Calculated properties

Calculations on Y$_{2}$CuZnSb$_{2}$O$_{2}$ [#115] with GGA-PBEsol yield a frequency of the lowest Γ-point optical mode (negative values denote imaginary frequencies) of 60.39 cm^-1.

With r²SCAN, we obtain for K$_{3}$MoO$_{3}$F$_{3}$ [#146] a frequency of the lowest Γ-point optical mode (negative values denote imaginary frequencies) of 76.86 cm^-1, an average high-frequency dielectric constant of 2.391, a directionally averaged long-wavelength refractive index of 1.546 and a n$_{e}$ − n$_{o}$ of -0.070.

Calculations on As$_{2}$S$_{3}$ [#31] (on the lattice of P2S3) with PET-MAD-S 1.6+D3(BJ) (machine-learned potential) yield a frequency of the lowest Γ-point optical mode (negative values denote imaginary frequencies) of 22.48 cm^-1.

With MACE-MPA-0 (machine-learned potential), we obtain for NiWO4 [P2/c] (remark: not the ground state) a frequency of the lowest Γ-point optical mode (negative values denote imaginary frequencies) of 107.4 cm^-1.